Simulation summary

r2SCAN run on tetragonal TaW8 (I4/mmm) finished: near-Fermi-level density of states (DOS, window half-width ≈ 0.2 eV) = 0.369 states/eV per atom
HSE06 run on monoclinic IrV9 (C2/m), (010)-oriented surface, 4.2 Å thin film finished: near-Fermi-level density of states (DOS, window half-width ≈ 0.2 eV) = 1.075 states/eV per atom